First-principles data

Ca3Ga3Ge2 (space group Cmcm)
functional: DFT-r2SCAN
interband contribution to ε2 at 3 eV: 15
interband contribution to ε2 at 5 eV: 6.8

Ti4Pt4SnSi3 (space group I-42m)
functional: DFT-HSE06
theoretical smallest valence-to-conduction band gap at the same k-point: 1.610 eV

kesterite Cu2ZnGeTe4, Al on the Ge site
functional: r²SCAN+rVV10 with HSE06 band edges
transition level ε(-/0) measured from the VBM: 0.02 eV
transition level ε(-/0) measured down from the CBM: 0.53 eV

Li5InO4 (space group P2/m)
functional: DFT (LDA)
average electron effective mass: 0.52 m₀